rhombohedral YFe₃ in R3̄m, #166 / PBEsol / heat of formation -0.04 eV per atom
orthorhombic H₅PCl₂ in Imm2, #44 / rev-vdW-DF2 / heat of formation -0.32 eV per atom
trigonal Ti₃Fe₈Pt in P3m1, #156 / r2SCAN / heat of formation -0.22 eV per atom
tetragonal Pr₂CoNiC₂ in I4₁/amd, #141 / r2SCAN / heat of formation -0.26 eV per atom
monoclinic SnH₃BCl₅NSi in P2₁/m, #11 / r2SCAN+rVV10 / heat of formation -0.80 eV per atom
orthorhombic Pt₄Pd₃ in Immm, #71 / HSE06 (remark: doubtful: it includes the strain energy of another functional's geometry) / heat of formation -0.02 eV per atom
monoclinic Sr₂ZnGe in P2₁/m, #11 / r2SCAN / heat of formation -0.51 eV per atom
SmCsSe2 in R-3m / SCAN+rVV10 / heat of formation -1.86 eV per atom
Sr3Rh2 in R-3 / r2SCAN / heat of formation -0.16 eV per atom
monoclinic Rb₂Ac₂NpS₆ in C2/m, #12 / r2SCAN+rVV10 / heat of formation -2.06 eV per atom
ScBr3 in P63/mcm / r2SCAN+rVV10 / heat of formation -1.89 eV per atom [measured: ScBr3 (R-3): formation enthalpy -743.1 kJ/mol (298 K)]
cubic Ba₂CdPoO₆ in Fm3̄m, #225 / r2SCAN / heat of formation -1.94 eV per atom